r2SCAN+rVV10 with HSE06 band edges predicts that iodine on the tellurium site (I_Te) in S1 Sr3 Te2 in I4/mmm (in the growth that favours it most) (remark: further charges may be stable) has a formation energy with the Fermi level at midgap of -1.19 eV. r2SCAN+rVV10 with HSE06 band edges gives selenium on the sulfur site (Se_S) in P2 S6 Zn2 in C2/m (site 8j at 0.25 0.33 0.25, in the growth that favours it most) (remark: further charges may be stable) a formation energy with the Fermi level at midgap of 0.07 eV. r2SCAN with HSE06 band edges gives an interstitial hydrogen atom (H_i) in Ca2 O3 Sr1 in P-3m1 (in the growth that favours it most) a formation energy with the Fermi level at midgap of 1.27 eV. r2SCAN with HSE06 band edges gives nitrogen on the sulfur site (N_S) in kesterite-type Cu2ZnSnS4 (in the growth that favours it most) a formation energy with the Fermi level at midgap of 2.64 eV. r2SCAN with HSE06 band edges predicts that tellurium on the antimony site (Te_Sb) in B1 O3 Sb1 Sr3 in P63/mmc (in the growth that favours it most) has a formation energy with the Fermi level at midgap of -0.06 eV. r2SCAN+rVV10 with HSE06 band edges predicts that the sulfur self-interstitial (S_i) in S3 Sb4 Se3 in Pmc21 (in the growth that favours it most) has a formation energy with the Fermi level at midgap of 1.00 eV.